First-principles data

* SrEuCl2F2 (space group P4mm, #99): r²SCAN shifted to the HSE06 gap ordinary-ray index of refraction at a wavelength of 589 nm 1.74, refractive index for 589 nm light polarised parallel to the c-axis 1.71
* La3HfBi5 (space group P6_3/mcm, #193), copper dissolved at low concentration: r²SCAN+rVV10 (remark: it replaces Hf) ΔH_soln (at solute saturation) 1.29 eV, solute relaxation volume -5.2 Å³ per solute atom
* Ge2Ta2O7 (space group Cmc2_1, #36): r2SCAN meta-GGA spontaneous polarization P_s 25.9 μC/cm², barrier height for polarisation switching, upper bound 61.6 meV atom⁻¹, polar double-well depth (upper bound) 61.6 meV atom⁻¹, ideal polarisation reversal field (upper limit) 53.0 MV/cm, energy difference ΔE (non-polar reference minus polar structure) 61.6 meV atom⁻¹
* BaCoZn2Ge (space group P4/mmm, #123): r2SCAN meta-GGA (remark: metallic, and in good metals electrons carry most of the heat) ratio of bulk to shear moduli (K/G) 1.73, longitudinal wave speed c_L 4.29 km/s, transverse speed of sound 2.45 km/s, Debye sound velocity v_D 2.73 km/s, T_D 296 K, κ_min 0.68 W/mK
* KScSiSe2S2 (space group P2_1, #4): DFT-LDA hole effective mass m_h* harmonically averaged over directions 1.316 m_0
* NiCu3Ga4Al4 (space group R3m): r2SCAN meta-GGA a* − b* 4.0
* CaPdZn2Si (space group Imm2, #44): r2SCAN meta-GGA EFG V_zz (Ca) -0.39 ×10²¹ V/m², Ca-site field-gradient asymmetry parameter 0.30, Ca quadrupolar coupling magnitude 0.385 MHz, highest ν_NQR(Ca) 0.082 MHz, EFG V_zz (Pd) -1.87 ×10²¹ V/m², Pd-site field-gradient asymmetry parameter 0.84
* ZnSnP2O7 (space group P-1): r2SCAN meta-GGA shortest P–O bond length 1.51 Å, shortest Zn–O bond length 1.92 Å, shortest Sn–O bond length 2.11 Å